Simulation summary

## Bi3Al5O12 (Ia-3d)
HSE results
cell volume (160 atoms): 1838 Å³

## CuAu-ordered AlGaN<sub>2</sub> (#115)
GGA-PBE results
cell volume: 45.09 Å³
number of formula units Z: 1